Calculated properties

Within MACE-MPA-0 (machine-learned potential), tetragonal Gd$_3$TiO (P$\bar{4}$m2, #115) is found to have an elastic Debye temperature of 250.6 K. Within DFT (PBEsol), monoclinic Ti$_4$Mo$_3$ (C2/m, #12) is found to have an elastic Debye temperature of 345.2 K. Within DFT (PBEsol), orthorhombic YAu$_4$Ga (Cmmm, #65) is found to have an elastic Debye temperature of 194.6 K. tetragonal VGeBi (I4mm, #107) was studied in DFT (PBEsol), where its elastic Debye temperature equals 274.2 K. Within DFT (PBEsol), trigonal GaIn$_2$Sb$_3$ (P3m1, #156) is found to have an elastic Debye temperature of 208.4 K. orthorhombic In$_2$Ga$_2$NSb$_3$ (Pmm2, #25) was studied in DFT (PBEsol), where its elastic Debye temperature equals 216.6 K. Ba8Cu5AuZn2 (Fmm2) was studied in PET-OMAD-S (machine-learned potential) (remark: doubtful: it relaxed to a cell whose proportions differ from the given one's by over 8%), where its elastic Debye temperature equals 135.3 K. Y5Si2O12 (C2/m) was studied in DFT (PBEsol), where its elastic Debye temperature equals 582.7 K. Within HISS, tetragonal CsMg$_4$PAs$_2$ (P4/mmm, #123) is found to have an elastic Debye temperature of 278.2 K. Within PET-OMat-S (machine-learned potential), orthorhombic In$_2$GaP$_2$Sb (Imm2, #44) is found to have an elastic Debye temperature of 275.2 K. Within HSE06 hybrid DFT, rhombohedral Sc$_2$SeP (R$\bar{3}$m, #166) is found to have an elastic Debye temperature of 483.1 K. Within DFT (PBEsol), monoclinic Y$_2$Zn$_2$Cu (C2/m, #12) is found to have an elastic Debye temperature of 248.4 K.